orthorhombic La2CuBiS5 (space group Ima2) was studied in r2SCAN+D4, where its conventional cell volume equals 779.5 Å³ and its number of formula units Z equals 4.